BaPtAu4 (P6/mmm) by r2SCAN → conventional cell volume (Z = 2) 258.7 Å³, volume per atom 21.56 Å³
FeH$_{4}$NSe$_{2}$ (C2/m, monoclinic) by r2SCAN+rVV10 → conventional cell volume 439.7 Å³, number of atoms in the cell 32, volume per atom 13.74 Å³
AgGaSeS (Cc) by r2SCAN+rVV10 → conventional cell volume 363.5 Å³, number of formula units Z 4
HgS$_{3}$SeZn$_{3}$ (R3m, rhombohedral) by r2SCAN → conventional cell volume (hexagonal axes) 524.1 Å³, number of formula units Z 3
AlCoCuIr (F-43m, cubic) by r2SCAN → conventional cell volume (Z = 4) 201.6 Å³, volume per atom 12.60 Å³
CdGa$_{2}$In$_{2}$MgO$_{8}$ (Pm, monoclinic) by MACE-MPA-0+D3(BJ) (machine-learned potential) → conventional cell volume 174.6 Å³, number of formula units Z 1
S$_{4}$Se$_{4}$TiW$_{3}$ (P3m1, trigonal) by r2SCAN+D3(BJ) → conventional cell volume (Z = 1) 234.1 Å³
BaLa$_{3}$N$_{3}$O$_{3}$Sr$_{2}$ (Cm, monoclinic) by vdW-DF2 → conventional cell volume (24 atoms) 482.2 Å³
GaInTe$_{3}$ (C2/m, monoclinic) by PBEsol → conventional cell volume (Z = 4) 610.8 Å³
C$_{2}$NbTi (Pmm2, orthorhombic) by HSE06 → conventional cell volume (Z = 1) 44.21 Å³
I$_{2}$OOs (Immm, orthorhombic) by vdW-DF3-opt2 → conventional cell volume (8 atoms) 195.8 Å³, volume per atom 24.47 Å³
Ca$_{3}$Se$_{5}$Si (Pbcm, orthorhombic) by r2SCAN → conventional cell volume 1989 Å³, number of formula units Z 8
Ge$_{2}$KO$_{7}$Ta (P-31c, trigonal) by r2SCAN → conventional cell volume 352.4 Å³, number of atoms in the cell 22
Ni$_{3}$O$_{8}$Pt (P-3m1, trigonal) by rev-vdW-DF2 → conventional cell volume (12 atoms) 124.6 Å³
Al$_{4}$GeO$_{8}$ (C2/m, monoclinic) by LDA → conventional cell volume 250.6 Å³, number of atoms in the cell 26, volume per atom 9.640 Å³
Ce$_{2}$N$_{4}$TaU (P2/m, monoclinic) by r2SCAN → conventional cell volume 111.2 Å³, number of formula units Z 1
Al$_{2}$CuTi$_{3}$ (P2/m, monoclinic) by PBE → conventional cell volume 93.69 Å³, number of atoms in the cell 6
FeS$_{6}$V$_{2}$ (C2/m, monoclinic) by r2SCAN+D3(BJ) → conventional cell volume 303.6 Å³, number of atoms in the cell 18
AlCOY (R-3m, rhombohedral) by rev-vdW-DF2 → conventional cell volume (hexagonal axes, 24 atoms) 318.5 Å³, volume per atom 13.27 Å³
low-cristobalite AlPO4 (C2221) by PBE → conventional cell volume (Z = 4) 378.2 Å³
LiSr3Bi4I2 (I4/mmm) by rev-vdW-DF2 → conventional cell volume 660.8 Å³, number of atoms in the cell 20
AlLaO$_{6}$Te (P312, trigonal) by r2SCAN → conventional cell volume 116.6 Å³, number of formula units Z 1, volume per atom 12.96 Å³
Al$_{6}$Co$_{5}$Pt (Cmmm, orthorhombic) by PBEsol → conventional cell volume (24 atoms) 283.3 Å³
K2Te (Fm-3m) by PET-OMAD-S (machine-learned potential) → conventional cell volume (Z = 4) 530.0 Å³, volume per atom 44.17 Å³